compound	theory	remark	theoretical Eg (with band tails) [eV]
a-Si0.48La0.27Ta0.2Al0.05O1.94	HSE06	a learned potential made the glass	5.553
amorphous silicon aluminum yttrium oxynitride (Si0.62Al0.31Y0.07O1.185N0.416)	r²SCAN	a learned potential made the glass	3.689
amorphous Si67Ta17Y10Al6 oxide	HSE06	a learned potential made the glass	5.233
amorphous silicon aluminum yttrium oxynitride (Si0.64Al0.31Y0.05O1.392N0.285)	HSE06	a learned potential made the glass	4.835
amorphous magnesium silicon titanium oxynitride (Mg0.57Si0.36Ti0.07O1.226N0.136)	HSE06	a learned potential made the glass	4.260
amorphous silicon aluminum oxynitride (Si0.52Al0.48O1.237N0.349)	HSE06	a learned potential made the glass	4.517
a-Al0.73Si0.2Ti0.07O1.64	HSE06	a learned potential made the glass	4.546